Simulation summary

At the PET-OMat-S (machine-learned potential) level, Lu6NiIn2 in P-62m, No. 189 shows a volume of the conventional unit cell of 229.8 Å³ and a number of formula units Z of 1.